Bi(0001) on HfO2(100) (polar orthorhombic hafnia structure) by r2SCAN+rVV10 (remark: this method failed a lab check: a work of adhesion's change between two substrates) → work of separation 0.41 J/m², work of adhesion (at most twice the metal's surface energy) 0.41 J/m², contact angle 72 degrees
TaIrAl [I4mm] by r²SCAN → unscreened plasma energy of free electrons 4.69 eV, least unscreened plasma energy over polarisations 4.27 eV, lowest plasmon 22.05 eV, sunlight absorbed by an opaque piece 49 %, daylight through a 10 nm film 22 %, width of hyperbolic range 0.05 eV
ScPd2Sb [Fm-3m] by r²SCAN → interband ε2 (0.5 eV) 18, interband ε2 (0.75 eV) 17, interband ε2 (1 eV) 16, interband ε2 (1.25 eV) 20, interband ε2 (1.5 eV) 24, interband ε2 (2 eV) 19
WO3 [P21/c], Cl interstitial by the study of a defect in HSE06 (with r2SCAN's lattice and size correction) → defect's donor level by HSE06, below the conduction-band bottom 0.53 eV, defect's acceptor level by HSE06, above the valence-band top 2.55 eV, defect's deepest level by HSE06, from the nearer band edge 1.40 eV